Computed values

Ba2SrTeO6 (space group R-3), Ba on Sr's site | r2SCAN with HSE06 band edges (remark: further charges may be stable) | (0/+1) defect level above the top of the valence band: 0.82 eV | (0/+1) defect level below the bottom of the conduction band: 4.46 eV
CdCu2GeSe2S2 (space group C2), Mg_Cu defect | HSE | (0/+1) defect level above the top of the valence band: 1.19 eV | (0/+1) defect level below the bottom of the conduction band: 0.01 eV
PdDy2BaO5 (space group P4/mbm), N_O defect, Wyckoff position 8k (0.36, 0.86, 0.26) | HSE (remark: 4f levels left out) | (0/+1) defect level above the top of the valence band: 0.83 eV | (0/+1) defect level below the bottom of the conduction band: 3.06 eV | (−1/0) defect level above the top of the valence band: 1.64 eV | (−1/0) defect level below the bottom of the conduction band: 2.24 eV
cation-ordered wurtzite WZn3N4, W_i defect | r2SCAN with HSE06 band edges | (+2/+3) defect level above the top of the valence band: 1.68 eV | (+2/+3) defect level below the bottom of the conduction band: 2.17 eV | (+1/+2) defect level above the top of the valence band: 2.14 eV | (+1/+2) defect level below the bottom of the conduction band: 1.70 eV | (0/+1) defect level above the top of the valence band: 2.63 eV | (0/+1) defect level below the bottom of the conduction band: 1.21 eV